Calculated properties

CaFe4Al8 [I4/mmm], (110) surface, ending in half a plane of CaFe2 over 2 Al; r2SCAN; vacuum work function 3.27 eV